Simulation summary

We ran r²SCAN on P on S's site in Li4Zn3S5 (R3m) and found that its width of the acceptor-related luminescence band at room temperature is 0.46 eV.